First-principles data

BiBa4AsO (I4mm, #107) | a learned potential, Reuss's bound at 300 K, on a structure that the potential relaxed and DFT didn't | bulk modulus in the Reuss approximation at 300 K computed with a machine-learned force field: 36.2 GPa